r2SCAN predicts that V2MnSi6 (C222) has a logarithmic volume derivative of the magnetic moment of 6.26 and a bulk modulus B of 181 GPa.